DFT results

At the DFT (PBEsol) level, MoCr4N3 (P63/mmc, no. 194) (remark: not the ground state; doubtful) shows a magnetic moment of 3.38 μB/formula unit.
According to r2SCAN meta-GGA, In3SbS4 (Pnma, no. 62) has a magnetic moment of 0.00 μB per formula unit.
According to r2SCAN meta-GGA, PbPdCa (P-62m, no. 189) has a total magnetic moment of 0.00 μB/formula unit.
According to DFT-LDA, Ag5Mg3 (Cmmm, no. 65) has a total spin moment per formula unit of 0.00 μB.
According to r²SCAN+rVV10, KBiP2S6 (P21) has a magnetic moment of 0.00 μB per formula unit.
At the r2SCAN meta-GGA level, TaKRb2Se4 (P-1, no. 2) shows a net moment per formula unit of 0.00 μB.
According to DFT-LDA, AlCu2Mo (P63/mmc, no. 194) has a magnetic moment of 0.10 μB/formula unit.
At the r²SCAN+U level, monoclinic CoBa2Si2O7 shows a total spin moment per formula unit of 0.00 μB.
At the r2SCAN meta-GGA level, ThScN2 (R-3m, no. 166) shows a magnetic moment of 0.00 μB/formula unit.
According to r2SCAN meta-GGA, La2SrO4 (Pnma, no. 62) has a net magnetic moment of 0.00 μB/formula unit.
At the r²SCAN+rVV10 level, Cd2PO5H (P-1, no. 2) shows a magnetic moment of 0.00 μB per formula unit.
At the r2SCAN meta-GGA level, RhMnAs (P4/nmm, no. 129) shows a net magnetic moment of 3.56 μB/formula unit.
At the PBE+U level, EuMn6Ge5Si (Cmcm) (remark: another spin order may be lower) shows a total spin moment of 4.69 μB/formula unit.
At the PBEsol+SOC level, In8PdCe2 (P4/mmm, no. 123) (remark: other calculations of this phase find no net moment) shows a total magnetic moment of 1.15 μB/formula unit.
At the DFT (PBE) level, φ-AgIn2 (I4/mcm) shows a total magnetic moment per formula unit of 0.00 μB.
According to r2SCAN meta-GGA, Fe2Ni5Al (P4/mmm) has a total magnetic moment per formula unit of 8.20 μB.
According to r2SCAN meta-GGA, Ta3YN6 (P21/m, no. 11) has a net magnetic moment of 0.00 μB per formula unit.
According to HSE06 hybrid DFT, GeWO4 (Cmmm, no. 65) has a net moment per formula unit of 0.00 μB.
According to r2SCAN meta-GGA, RhZnMgO4 (Imma, no. 74) has a net magnetic moment of 0.00 μB/formula unit.
At the r2SCAN meta-GGA level, BaWRe2N6 (Amm2) shows a magnetic moment per formula unit of 0.00 μB.
At the r²SCAN+U+rVV10 level, Tl2CaFeCl6 (P21/c) shows a net moment of 0.00 μB/formula unit.
According to r2SCAN meta-GGA, GaZn3Ti12 (P4/mmm, no. 123) has a net moment of 0.00 μB/formula unit.
According to r2SCAN meta-GGA, V3MnO4F4 (Ama2) (remark: another spin order may be lower) has a total magnetic moment of 10.00 μB per formula unit.
At the DFT (PBEsol) level, CoMn (Pm-3m, no. 221) shows a magnetic moment of 3.98 μB/formula unit.